ordered Sn0.5Ge0.5O2 (space group No. 14) was studied in DFT (PBEsol), where its conventional cell volume (12 atoms) equals 118.7 Å³ and its volume per atom equals 9.895 Å³.